Computed values

AlCuNiSc (F-43m) was studied in SCAN, where its volume of the unit cell equals 222.6 Å³ and its number of atoms in the cell equals 16. Co16Hf6Si7 (Fm-3m) was studied in DFT (r2SCAN), where its volume of the unit cell equals 1438 Å³ and its number of atoms in the cell equals 116.